First-principles data

crystal  space group  system  theory  remark  result  observed
intermetallic CuAg4Au5  #123  -  DFT-r2SCAN  -  states at the Fermi level per eV per atom of its element (Cu 3d) 0.10; states at the Fermi level per eV per atom of its element (Ag 4d) 0.040; states at the Fermi level per eV per atom of its element (Au 5d) 0.080  -
Mg3SeTe3Zn  #8  -0.75% equibiaxial strain in (100)  DFT-HSE06  -  calculated smallest direct gap 2.516 eV; energy relative to the unstrained cell 0.845 meV/atom; mean in-plane stress, positive in tension -0.594 GPa  -
zirconium platinum carbide (Zr4PtC2)  #63  -  DFT-r2SCAN  -  field gradient Vzz (C) 0.22 ×10²¹ V/m²  -
Ba2Hf3O8  C2/m  interstitial Hf, in the growth that favours it most  r2SCAN with HSE06 band edges  further charges may be stable  formation energy with Fermi level at valence band top (charge +4) -13.96 eV; formation energy with Fermi level at valence band top (charge +3) -10.01 eV; formation energy with Fermi level at valence band top (charge +2) -5.16 eV  -
Ga3RhScSi2Y2  #38  -  DFT-r2SCAN  -  absorption of a small sphere in water (400 to 700 nm) 10 μm²/μm³; absorption of a small sphere in water (700 to 1350 nm) 3.4 μm²/μm³  -
a-Si65H35 (1.953 g/cm3)  -  -  r2SCAN with HSE06's shift  a learned potential made the glass; this method failed a lab check: refractive index  refractive index at 633 nm 3.315  -
Ag  C2/m  -  DFT-r2SCAN  -  bulk modulus 100 GPa  Ag (fcc, Fm-3m): bulk modulus = 100.7 GPa
Zn3BeTe4  I-42m  -  r2SCAN0  -  electronic permittivity 6.78; lowest optical vibration at Γ 66 cm⁻¹; highest vibration at Γ, with the longitudinal shift 452 cm⁻¹  -